{"compound": "Sc₈Ru₂Ga", "space_group": "Imm2", "method": "DFT-r2SCAN", "Sc 3d orbital occupancy per atom": 1.8, "band center ε_3d − EF of occupied Sc states [eV]": -1.48, "Ru 4d orbital occupancy per atom": 7.5, "band center ε_4d − EF of occupied Ru states [eV]": -2.14, "Ga 4s orbital occupancy per atom": 1.3, "band center ε_4s − EF of occupied Ga states [eV]": -6.68}
{"compound": "Mn₂InGa₂", "space_group": "Cmmm", "method": "DFT (LDA)", "remark": "not the ground state", "average DOS within approximately ±0.2 eV of the Fermi level [states/eV per atom]": 0.657, "spin polarization ratio near the Fermi energy [%]": -32.14, "largest on-site spin moment [μB]": 3.212}